Calculated properties

PET-MAD-S 1.6 (machine-learned potential) predicts that monoclinic Ir<sub>3</sub>PtAl<sub>4</sub> [P2/m, no. 10] (remark: without LO-TO splitting) has an ω<sub>max</sub>(Γ) of 365 cm^-1.